DFT results

| Formula | Symmetry | Theory | Sommerfeld constant γ from r2SCAN [mJ/(mol K²)] |
|---|---|---|---|
| Hg1 La4 Te3 | Pm-3m | r²SCAN with the coupling to phonons | 16.36 |
| ScZr4N4 | I4/m | r²SCAN with the coupling to phonons | 14.67 |
| Zr2Nb5In | P4/mmm | r²SCAN with the coupling to phonons | 46.99 |
| N2 Sc3 Sn1 | P63/mmc | r²SCAN with the coupling to phonons | 3.55 |
| Hf2S (dihafnium sulfide) | P63/mmc | r²SCAN with the coupling to phonons | 3.56 |
| BaErCd4 | P6/mmm | r²SCAN with the coupling to phonons | 15.50 |
| Er3Ni6Sn5 | Immm | r²SCAN with the coupling to phonons | 36.46 |
| Mo6 N4 Nb1 | C2/m | r²SCAN with the coupling to phonons | 19.24 |
| La3 O1 Zn1 | Imma | r²SCAN with the coupling to phonons | 12.82 |
| BaSn3 | P63/mmc | r²SCAN with the coupling to phonons | 6.40 |